r2SCAN+rVV10, against HSE06's band edges run on Be4 Se5 Zn1 in P21, substitutional Li impurity at the Be site finished: E_A − E_V of the dopant = 0.34 eV, energy separation between the deepest defect level and the nearest band edge = 0.34 eV
r2SCAN, against HSE06's band edges run on Bi1 Mg1 O5 P1 in P21/c, substitutional Li impurity at the Mg site finished: E_A − E_V of the dopant = 1.20 eV, energy separation between the deepest defect level and the nearest band edge = 1.20 eV